Simulation summary

MgCd2P2 in P-3m1
functional: PBEsol
cell volume: 100.6 Å³
number of atoms in the cell: 5

In4NPAs2 in P-4m2
functional: r2SCAN
cell volume (Z = 1): 192.3 Å³

KCN in Imm2
functional: r2SCAN
cell volume: 136.0 Å³
number of atoms in the cell: 6

V3Ta2WC6 in P4mm
functional: r2SCAN
cell volume (12 atoms): 120.7 Å³

Li2PtO3 in C2/m
functional: r2SCAN
cell volume (Z = 4): 222.4 Å³
volume per atom: 9.269 Å³

Li6NiSi2 in R-3m
functional: r2SCAN
cell volume (hexagonal axes, 27 atoms): 423.1 Å³

IrCu6Al in R-3m
functional: SevenNet-l3i5 (machine-learned potential)
cell volume (hexagonal axes): 303.5 Å³
number of formula units Z: 3

Ba2Si3Ge in P-1
functional: SevenNet-0 (machine-learned potential)
cell volume: 324.7 Å³
number of formula units Z: 2
volume per atom: 27.06 Å³

NaLiZrSe3 in C2/m
functional: PBEsol
cell volume (24 atoms): 522.4 Å³

PbHg4S5 in P3m1
functional: PBEsol
cell volume (20 atoms): 539.1 Å³

LiAgO2 in C2/m
functional: PBEsol
cell volume: 85.68 Å³
number of formula units Z: 2

Ag4Te3 in R-3m
functional: PBEsol
cell volume (hexagonal axes, 21 atoms): 492.6 Å³

B3AlNAs3 in P3m1
functional: r2SCAN
cell volume (8 atoms): 110.2 Å³

Sc2CoRhGa4 in Amm2
functional: r2SCAN
cell volume: 255.4 Å³
number of formula units Z: 2
volume per atom: 15.96 Å³

Gd2C in R-3m
functional: CHGNet 0.3.0 (machine-learned potential)
cell volume (hexagonal axes): 220.3 Å³
number of atoms in the cell: 9
volume per atom: 24.48 Å³

V3Ga in P63/mmc
functional: PBEsol
cell volume: 107.7 Å³
number of formula units Z: 2

ZrSnO4 in C2/c
functional: r2SCAN+rVV10
cell volume: 273.1 Å³
number of formula units Z: 4

Sr4CdCuP2As2 in Pm
functional: r2SCAN
cell volume (Z = 1): 283.0 Å³

Y7ZrSi8O28 in P1
functional: r2SCAN
cell volume (44 atoms): 563.2 Å³

LaIn2 in P6/mmm
functional: r2SCAN
cell volume (3 atoms): 84.90 Å³

Ba2SrIn3Sn3H3 in R3
functional: r2SCAN
cell volume (hexagonal axes, 36 atoms): 943.2 Å³
volume per atom: 26.20 Å³

PbSn2Po3 in I4/mmm
functional: r2SCAN+rVV10
cell volume: 415.6 Å³
number of atoms in the cell: 12

scheelite SrWO4 in I41/a
functional: PBEsol
cell volume (Z = 4): 346.1 Å³

In4Au8Bi3Sb in Fmm2
functional: PET-OMat-S (machine-learned potential)
cell volume (Z = 4): 1583 Å³

Ag3Nb4O12 in R3
functional: r2SCAN
cell volume (hexagonal axes): 713.6 Å³
number of formula units Z: 3

K2PdAs2 in Cmcm
functional: r2SCAN
cell volume (20 atoms): 535.4 Å³

Zr4N4TeSe in C2/m
functional: r2SCAN
cell volume: 642.8 Å³
number of formula units Z: 4

Cd2Zn6SeSTe6 in Cm
functional: Stillinger-Weber (force field)
cell volume: 890.9 Å³
number of formula units Z: 2
volume per atom: 27.84 Å³

W2IrRh3Al2 in I4mm
functional: HSE06
cell volume: 220.6 Å³
number of atoms in the cell: 16
volume per atom: 13.79 Å³

Ca2PtPd in Fm-3m
functional: r2SCAN+SOC
cell volume (Z = 4): 335.6 Å³

Ca2Mn2O7 in P-1
functional: r2SCAN+U
cell volume: 279.8 Å³
number of formula units Z: 2
volume per atom: 12.72 Å³

CuInMo2O8 in R-3
functional: r2SCAN
cell volume (hexagonal axes): 870.5 Å³
number of formula units Z: 3